[r²SCAN+rVV10] SrPdCl6 in R-3m: m_e* = 0.41 m0
[r²SCAN+rVV10] PuBr₄ in #12: m_e* = 22.00 m0
[r2SCAN] RhZn₂F₈ in #12: m_e* = 22.00 m0
[r2SCAN] LuSiNO₂ in #74, on the lattice of LuTiNO2: m_e* = 0.62 m0
[r2SCAN] NpCaLi₂Se₄ in #10: m_e* = 9.20 m0
[r²SCAN+rVV10] K₂HgPt(CN)₆·2H₂O in #14: m_e* = 0.64 m0
[TASK] Sn₂HfGeO₈ in #65: m_e* = 0.33 m0
[r²SCAN+rVV10] Na2Se2 in P-62m: m_e* = 0.26 m0
[r2SCAN] BeHgZnSe3 in Imm2: m_e* = 0.12 m0
[r²SCAN+U] Ag₃FeAs₂O₈ in #12: m_e* = 0.37 m0
[r²SCAN+rVV10] ZrRb₂S₄ in #61: m_e* = 7.10 m0
[PBEsol] ZrBi₂PbO₆ in #146: m_e* = 0.88 m0